trigonal Sn4TeS3Se4 [P3m1]
functional: PBE+D3(BJ)
volume of the unit cell (12 atoms): 300.9 Å³
volume per atom: 25.07 Å³

RbBe4(BO3)3 [Pnma]
functional: DFT-r2SCAN
volume of the unit cell (Z = 4): 708.6 Å³